Calculated properties

| crystal | system | method | remark | binding energy E_b for C_O′ + V_O× → (C_O-V_O)′ (positive = bound) [eV] |
|---|---|---|---|---|
| low quartz (SiO2) | (C_O + V_O) complex | PBE0 | C_O–v_O(-1) has rearranged away from the named sites | 1.72 |